Computed values

Within r2SCAN+U+rVV10, FrFeI3 (space group C2/c, no. 15) is found to have a number of electrons in occupied 3d states per Fe atom of 6.3, a centroid of the occupied Fe 3d PDOS (E_VBM = 0) of -3.88 eV, a number of electrons in occupied 5p states per I atom of 5.6 and a centroid of the occupied I 5p PDOS (E_VBM = 0) of -1.47 eV.
perovskite CaSnO3 was studied in r²SCAN, where its number of electrons in occupied 5s states per Sn atom equals 0.7, its centroid of the occupied Sn 5s PDOS (E_VBM = 0) equals -6.23 eV, its number of electrons in occupied 5p states per Sn atom equals 0.9, its centroid of the occupied Sn 5p PDOS (E_VBM = 0) equals -3.33 eV, its number of electrons in occupied 2p states per O atom equals 5.2 and its centroid of the occupied O 2p PDOS (E_VBM = 0) equals -1.48 eV.
C8H6CdClN3O3S (space group P2_1, no. 4) was studied in r2SCAN+rVV10, where its number of electrons in occupied 4d states per Cd atom equals 10, its centroid of the occupied Cd 4d PDOS (E_VBM = 0) equals -6.02 eV, its number of electrons in occupied 2p states per C atom equals 2.8, its centroid of the occupied C 2p PDOS (E_VBM = 0) equals -4.57 eV, its number of electrons in occupied 2p states per O atom equals 4.9 and its centroid of the occupied O 2p PDOS (E_VBM = 0) equals -2.67 eV.
Within r²SCAN, YAuSn (space group P6_3mc, no. 186) is found to have a number of electrons in occupied 5p states per Sn atom of 3.2 and a Sn 5p-band center vs. E_F (occupied states) of -3.31 eV.
Pb3CdI2Cl6 (space group C2/m, no. 12) was studied in r2SCAN+rVV10, where its number of electrons in occupied 6s states per Pb atom equals 2.0, its centroid of the occupied Pb 6s PDOS (E_VBM = 0) equals -6.57 eV, its number of electrons in occupied 6p states per Pb atom equals 1.4, its number of electrons in occupied 4d states per Cd atom equals 10, its centroid of the occupied Cd 4d PDOS (E_VBM = 0) equals -7.55 eV and its number of electrons in occupied 5p states per I atom equals 5.2.
Cu2AuInS4 (space group I-42m, no. 121) was studied in r²SCAN, where its number of electrons in occupied 5p states per In atom equals 1.6, its number of electrons in occupied 3p states per S atom equals 4.7 and its S 3p-band center vs. E_F (occupied states) equals -3.67 eV.
CaZn2F6 (space group P-31m, no. 162) was studied in r²SCAN, where its number of electrons in occupied 3d states per Zn atom equals 10, its centroid of the occupied Zn 3d PDOS (E_VBM = 0) equals -2.66 eV, its number of electrons in occupied 2p states per F atom equals 5.8 and its centroid of the occupied F 2p PDOS (E_VBM = 0) equals -2.42 eV.
Within r2SCAN+U, BaFeH2P3O11 (space group P1) is found to have a number of electrons in occupied 5p states per Ba atom of 6.0, a centroid of the occupied Ba 5p PDOS (E_VBM = 0) of -10.13 eV, a number of electrons in occupied 3d states per Fe atom of 5.6, a centroid of the occupied Fe 3d PDOS (E_VBM = 0) of -5.75 eV, a number of electrons in occupied 1s states per H atom of 0.4 and a centroid of the occupied H 1s PDOS (E_VBM = 0) of -7.71 eV.